{"compound": "antiperovskite Ca3SnO", "space_group": "Pm-3m", "system": "+1.5% biaxial strain in the (110) plane", "method": "PBE0", "calculated direct gap E_g,dir [eV]": 1.072}